[r2SCAN+rVV10] orthorhombic C7H3N3O4 (Pbcn): b-axis hole mass m_h,b = 0.58 m_e, m*_h,∥c = 1.0 m_e
[r2SCAN+rVV10] orthorhombic K2LiPS4 (Fddd): b-axis hole mass m_h,b = 1.1 m_e, hole effective mass along the a axis = 1.3 m_e, m*_h,∥c = 5.3 m_e
[DFT (r2SCAN)] monoclinic Hg2GeF8 (C2/m): m*_h,∥c = 0.96 m_e
[DFT (r2SCAN)] monoclinic NaLa(SeO3)2 (P21/c): hole effective mass m_h* at 22° to the [101] axis = 1.2 m_e, b-axis hole mass m_h,b = 4.0 m_e, hole effective mass m_h* at 17° to the [10−1] axis = 33 m_e
[r2SCAN+U] rhombohedral CuCo2Fe3(PO4)6 (R3): m* of holes parallel to the (001) plane = 3.3 m_e, m*_h,∥c = 6.0 m_e
[r2SCAN+rVV10] monoclinic Tl2SrBe2F8 (C2): hole effective mass along the a axis = 2.9 m_e, b-axis hole mass m_h,b = 3.8 m_e, effective mass of holes along c* = 10 m_e
[r2SCAN+rVV10] triclinic C6H5AsN2S2 (P-1): hole effective mass m_h* at 19° to the [1−1−1] axis = 1.7 m_e, hole effective mass m_h* at 24° to the [111] axis = 1.7 m_e, hole effective mass m_h* at 9° to the [01−1] axis = 7.6 m_e
[DFT (r2SCAN)] tetragonal Rb2PtCl2F4 (I4/mmm): m* of holes parallel to the (001) plane = 3.8 m_e, m*_h,∥c = 2.3 m_e